crystal & symmetry & functional & flatness of the equilibrium crystal shape from slabs relaxed with a machine-learning potential rather than DFT & elongation of the equilibrium crystal shape from slabs relaxed with a machine-learned potential rather than DFT \\
\hline
Sc3Sb5O12 & I-43m, cubic & a learned potential, on slabs that it relaxed and DFT didn't & 1 & 1 \\